InAlSb2 (P-4m2) was studied in WC, where its cell volume V equals 128.9 Å³, its number of formula units Z equals 1 and its volume per atom equals 32.24 Å³.
Within SevenNet-0 (machine-learned potential), B2Fe2Mn (P4/mbm) (remark: doubtful: it relaxed to a cell whose proportions differ from the given one's by over 8%) is found to have a cell volume V (Z = 2) of 85.81 Å³.
IrV (C2/m) was studied in HSE12s, where its cell volume V equals 53.34 Å³, its number of formula units Z equals 2 and its volume per atom equals 13.34 Å³.
Sb3SeBr4Cl3 (P3m1) was studied in r2SCAN+rVV10, where its cell volume V equals 343.3 Å³, its number of formula units Z equals 1 and its volume per atom equals 31.21 Å³.
cubic perovskite CaO3Sn (Pm-3m) was studied in SCAN, where its cell volume V (Z = 1) equals 64.67 Å³.
Within PBEsol, K2NaP (P6_3mc) is found to have a cell volume V of 249.5 Å³, a number of atoms in the cell of 8 and a volume per atom of 31.18 Å³.
NbPt2Zn (P4/mmm) was studied in PBEsol, where its cell volume V equals 59.64 Å³ and its number of formula units Z equals 1.
Er (P6_3/mmc) was studied in B3LYP, where its cell volume V equals 63.70 Å³ and its number of atoms in the cell equals 2.
PtAlO4 (Cmmm) was studied in MS0, where its cell volume V equals 118.9 Å³ and its number of formula units Z equals 2.
Within PET-OMat-S (machine-learned potential), Al6Ni3PtRu2 (Cm) is found to have a cell volume V (24 atoms) of 312.0 Å³.
BaGa2O4 (P6_322) was studied in r2SCAN+rVV10, where its cell volume V (Z = 2) equals 220.2 Å³ and its volume per atom equals 15.73 Å³.
Within PBEsol+SOC, Mg5SeTe4 (I-4m2) is found to have a cell volume V of 636.2 Å³, a number of atoms in the cell of 20 and a volume per atom of 31.81 Å³.
Within r2SCAN+rVV10, Au2Sr (P6/mmm) is found to have a cell volume V (Z = 1) of 74.46 Å³.
MgGa2Te4 (P-42m) was studied in PBEsol, where its cell volume V equals 219.9 Å³ and its number of formula units Z equals 1.
Within PBEsol, AuO6Sc3 (P-1) is found to have a cell volume V of 113.6 Å³ and a number of atoms in the cell of 10.
Within r²SCAN, Ga3NiSi2Y3 (P-62m) is found to have a cell volume V (Z = 1) of 168.1 Å³.